## cubic Ti$_3$Bi [#223]
r2SCAN results
conventional cell volume: 149.8 Å³
number of atoms in the cell: 8
volume per atom: 18.73 Å³

## WNbRuCu [P2/m]
r2SCAN+rVV10 results
cell volume (Z = 1): 58.38 Å³

## calcite-type MnCO3
r2SCAN results
remark: not the ground state
unit-cell volume (hexagonal axes, 30 atoms): 307.6 Å³

## tetragonal TiNi$_2$Zn [#123]
LDA results
unit cell volume: 47.75 Å³
number of atoms in the cell: 4
volume per atom: 11.94 Å³

## rhombohedral Y$_{14}$N$_9$S$_5$ [#166]
r2SCAN results
cell volume (hexagonal axes): 1413 Å³
number of atoms in the cell: 84

## tetragonal CaFe$_4$Al$_8$ [#139]
r2SCAN results
unit cell volume: 384.8 Å³
number of formula units Z: 2
volume per atom: 14.80 Å³

## KF2 [I4/mmm]
r2SCAN+SOC results
unit cell volume: 97.68 Å³
number of formula units Z: 2

## CaGaSi3 [Fmm2]
MACE-MPA-0 (machine-learned potential) results
remark: doubtful: it relaxed to a cell whose proportions differ from the given one's by over 8%
cell volume (Z = 4): 386.7 Å³

## orthorhombic Hf$_4$MnN$_2$ [#63]
r2SCAN results
unit-cell volume: 412.2 Å³
number of atoms in the cell: 28

## trigonal Zn$_7$BeSe$_7$Te [#156]
PET-OMAD-S (machine-learned potential) results
unit-cell volume (16 atoms): 358.2 Å³

## monoclinic AgBi$_2$F$_8$ [#12]
r2SCAN results
unit-cell volume (Z = 2): 295.8 Å³

## triclinic C$_{16}$H$_{12}$N$_8$S$_2$ [#2]
r2SCAN+D3(BJ) results
unit-cell volume: 385.2 Å³
number of atoms in the cell: 38
volume per atom: 10.14 Å³

## tetragonal Mg$_2$Cd$_3$ZnTe$_6$ [#115]
PET-MAD-S 1.6 (machine-learned potential) results
volume of the conventional unit cell: 401.8 Å³
number of atoms in the cell: 12
volume per atom: 33.48 Å³

## cubic GeAs$_2$ [#205]
r2SCAN results
volume of the conventional unit cell (12 atoms): 249.0 Å³

## monoclinic Hf$_3$Pd$_4$P$_4$ [#6]
r2SCAN results
unit-cell volume: 182.4 Å³
number of atoms in the cell: 11

## triclinic H$_2$InI$_5$ [#1]
r2SCAN+D3(BJ) results
cell volume (Z = 1): 290.4 Å³

## monoclinic Mg$_4$Cu [#12]
OFR2 results
unit-cell volume: 395.8 Å³
number of formula units Z: 4

## triclinic Ti$_4$O$_7$ [#2]
r2SCANh results
unit cell volume (22 atoms): 231.9 Å³

## hexagonal SnC [#186]
PET-OMat-S (machine-learned potential) results
volume of the unit cell (Z = 4): 131.2 Å³
volume per atom: 16.40 Å³

## Ba5YO6 [C2/m]
r2SCAN results
volume of the unit cell (24 atoms): 469.7 Å³

## orthorhombic LuSiNO$_2$ [#74]
SevenNet-l3i5 (machine-learned potential) results
volume of the conventional unit cell (20 atoms): 188.0 Å³

## trigonal ordered Hg$_{0.5}$Zn$_{0.5}$Se [#156]
PBEsol results
volume of the unit cell (4 atoms): 101.9 Å³

## orthorhombic InAlPAs [#25]
BLYP results
volume of the conventional unit cell (4 atoms): 105.7 Å³

## trigonal Ba$_2$H$_3$Br [#164]
r2SCAN results
unit cell volume: 131.1 Å³
number of formula units Z: 1